DFT results

When LaThN2 (R-3m) is calculated with r²SCAN, the total spin moment is 0.00 μB/formula unit. When Ni11P2 (No. 12) is calculated with PBE, the total magnetic moment per formula unit is 0.66 μB. When BiBa3As (No. 62) is calculated with r²SCAN, the magnetic moment is 0.00 μB per formula unit. We ran r²SCAN on CrCo5 (P4/mmm) (remark: another spin order may be lower) and found that its total spin moment is 8.58 μB per formula unit. We ran r²SCAN on AlMo3V4 (No. 229) and found that its magnetic moment is 0.00 μB/formula unit. We ran HSE06 on NbAsO5 (P-1) and found that its magnetic moment is 0.00 μB per formula unit. We ran r²SCAN on Be4Sr3N4Te (No. 140) and found that its net magnetic moment is 0.00 μB per formula unit. We ran PBEsol on Al2Fe3Ti (No. 123) (remark: another spin order may be lower) and found that its total magnetic moment is 1.33 μB/formula unit. When SiO2 (No. 3) is calculated with r²SCAN+rVV10, the net moment per formula unit is 0.00 μB. When In2SmLu (No. 225) is calculated with LDA (VWN) (remark: not the ground state), the total magnetic moment is 6.01 μB/formula unit. We ran r²SCAN on Al3Co2Mn5V2 (No. 71) and found that its net magnetic moment is 1.76 μB/formula unit. When CoNiSi2 (Pmm2) is calculated with WC, the total spin moment is 0.29 μB/formula unit. We ran r²SCAN+rVV10 on Mg2LiAsI2 (No. 164) and found that its net magnetic moment is 0.00 μB/formula unit. We ran r²SCAN on Ga2NiNd (No. 65) (remark: 4f moments left out) and found that its net magnetisation per formula unit is 0.00 Bohr magnetons. We ran r²SCAN on PtSrH4 (No. 71) and found that its magnetic moment is 0.00 μB per formula unit. We ran r²SCAN+D4 on Ta2Hf (No. 164) and found that its magnetic moment is 0.00 μB/formula unit. When NaPt2Al4 (P-3m1) is calculated with r²SCAN, the total spin moment per formula unit is 0.00 μB. We ran WC on Cr2HfN3 (No. 139) (remark: another spin order may be lower) and found that its net moment is 5.28 μB/formula unit. We ran r²SCAN on rock-salt HfB (Fm-3m) and found that its net moment per formula unit is 0.00 μB. When Li2HfSe2S (Immm) is calculated with r²SCAN+rVV10, the total spin moment is 0.00 μB per formula unit. We ran r²SCAN+rVV10 on YbEuH2I2 (No. 99) and found that its net moment per formula unit is 7.00 μB. We ran LDA on CrLiTe2 (No. 164) (remark: other calculations of this phase find no net moment) and found that its total magnetic moment is 3.0 μB per formula unit. We ran r²SCAN on GaInCu2Te4 (No. 82) and found that its total magnetic moment is 0.00 μB per formula unit. We ran r²SCAN on Fe2Sr2F9 (No. 4) (remark: another spin order may be lower) and found that its total magnetic moment is 0.55 μB/formula unit.